Calculated properties

hybrid DFT (HSE06) run on Cd₃Mg₂Ca (P4/mmm, tetragonal) finished: formation energy = -0.19 eV/atom
PET-MAD-S 1.6+D3(BJ) (machine-learned potential) run on Al₄InP₄Sb (R3m, rhombohedral) finished: formation energy = -0.49 eV/atom
DFT (PBEsol) run on Cu₂PdTi (Pmmn, orthorhombic) finished: formation energy = -0.33 eV/atom
DFT (r2SCAN) run on La₂SrO₄ (Pnma, orthorhombic) finished: formation energy = -3.44 eV/atom
r²SCAN+SOC run on Sc₃As₂Se (Immm, orthorhombic) finished: formation energy = -1.75 eV/atom
DFT (r2SCAN) run on AgRh₂Gd₃ (P4/mmm, tetragonal) finished: formation energy = -0.61 eV/atom
PET-OMAD-S (machine-learned potential) run on CdZn4S2Te3 (R3m) finished: formation energy = -0.50 eV/atom
r²SCAN+rVV10 run on ScCuEuTe₃ (Cmcm, orthorhombic) finished: formation energy = -1.29 eV/atom
DFT-LDA run on AuSbO₂ (R-3m, rhombohedral) (remark: doubtful: it includes the strain energy of another functional's geometry) finished: formation energy = -0.73 eV/atom
DFT (r2SCAN) run on double perovskite MoMgBa₂O₆ finished: formation energy = -2.90 eV/atom
r²SCAN+SOC run on Mo₅Nb₂ (C2/m, monoclinic) (remark: doubtful: it includes the strain energy of another functional's geometry) finished: formation energy = -0.10 eV/atom
r²SCAN+rVV10 run on MoZr₂HfTe₈ (C2/m, monoclinic) finished: formation energy = -0.75 eV/atom
DFT (r2SCAN) run on Ca5Pt3 (I4/mcm) finished: formation energy = -0.84 eV/atom
DFT (r2SCAN) run on GaAg₅ (C2/m, monoclinic) finished: formation energy = 0.01 eV/atom
hybrid DFT (HSE06) run on ordered Sn₀.₂₅Si₀.₂₅Ge₀.₅ (Pm, monoclinic) finished: formation energy = 0.09 eV/atom
r²SCAN+rVV10 run on NpCeK₂Te₄ (P2/m, monoclinic) finished: formation energy = -1.55 eV/atom
OFR2 run on Cu₂SiTe₃ (Cc, monoclinic) (remark: doubtful: it includes the strain energy of another functional's geometry) finished: formation energy = -0.07 eV/atom
DFT (r2SCAN) run on InAg₂F₆ (P4₂/mnm, tetragonal) finished: formation energy = -1.93 eV/atom
r²SCAN+rVV10 run on HfCe₃K₄Se₈ (R-3m, rhombohedral) finished: formation energy = -1.86 eV/atom
DFT (r2SCAN) run on Sn₂Al₃CuLa₃ (P-62m, hexagonal) finished: formation energy = -0.60 eV/atom
DFT (r2SCAN) run on Au₃Zr₅ (P4/mmm, tetragonal) finished: formation energy = -0.46 eV/atom
DFT (PBEsol) run on Ba₃OSe₂ (P-3m1, trigonal) finished: formation energy = -2.16 eV/atom
DFT (r2SCAN) run on Pt9InSn2 (P4/mmm) finished: formation energy = -0.42 eV/atom
DFT-LDA run on Mn₂VSi (P4/mmm, tetragonal) (remark: doubtful: it includes the strain energy of another functional's geometry) finished: formation energy = -0.50 eV/atom
DFT-LDA run on PdPtCoSi₃ (P4mm, tetragonal) finished: formation energy = -0.37 eV/atom
DFT (r2SCAN) run on Ca4RhIr (C2/c) finished: formation energy = -0.34 eV/atom
DFT (r2SCAN) run on AlNb₄Sb₂ (I4/mcm, tetragonal) finished: formation energy = -0.40 eV/atom
DFT (PBEsol) run on ZnPd₃Mg₂ (P4/mmm, tetragonal) finished: formation energy = -0.66 eV/atom
DFT (PBEsol) run on Al₄AsP₃S₈Se₈ (C2, monoclinic) finished: formation energy = -0.43 eV/atom
hybrid DFT (HSE06) run on AlLaSr₂O₅ (Pbcm, orthorhombic) finished: formation energy = -3.13 eV/atom
r²SCAN+rVV10 run on AcBrClF (R3m, rhombohedral) finished: formation energy = -3.30 eV/atom
DFT (r2SCAN) run on IrRh₂LaB (P4/mmm, tetragonal) finished: formation energy = -0.68 eV/atom